First-principles data

Task: estimate the a model fitted to full electron-phonon transport (PBEsol, on bands fitted to HSE06's) result for zincblende magnesium selenide.
Answer: optimized power factor S²σ for electron doping (directional mean, model calibrated on full matrix elements) 3.6 μW/(cm K²)

Q: What does a model fitted to full electron-phonon transport (PBEsol, on bands fitted to HSE06's) give for Y2Te3 (diyttrium tritelluride) in Immm?
A: The optimized power factor S²σ for electron doping (directional mean, model calibrated on full matrix elements) is 8.0 μW/(cm K²).

Q: What does a model fitted to full electron-phonon transport (PBEsol, on bands fitted to HSE06's) give for 1T-stannic selenide in P-3m1?
A: The optimized power factor S²σ for electron doping (directional mean, model calibrated on full matrix elements) is 14 μW/(cm K²).